Calculated properties

DFT (r2SCAN) predicts that BaPdPtAu$_3$ in P-6m2 has an avg. Bader vol. (Ba) of 24.2 Å³, an avg. Bader vol. (Pd) of 17.7 Å³, an avg. Bader vol. (Pt) of 20.5 Å³ and an avg. Bader vol. (Au) of 21.0 Å³.
r²SCAN+rVV10 predicts that C3H7MgNO7 in P212121 has an avg. Bader vol. (N) of 12.1 Å³, an avg. Bader vol. (H) of 4.0 Å³, an avg. Bader vol. (Mg) of 4.6 Å³, an avg. Bader vol. (C) of 6.3 Å³ and an avg. Bader vol. (O) of 16.3 Å³.
r²SCAN+rVV10 gives RbCaBiCl$_6$ in P-31c an avg. Bader vol. (Rb) of 29.2 Å³, an avg. Bader vol. (Ca) of 13.2 Å³, an avg. Bader vol. (Bi) of 20.3 Å³ and an avg. Bader vol. (Cl) of 37.0 Å³.
DFT (r2SCAN) predicts that W3FeB3 in Cmcm has an avg. Bader vol. (W) of 12.8 Å³, an avg. Bader vol. (Fe) of 9.6 Å³ and an avg. Bader vol. (B) of 8.1 Å³.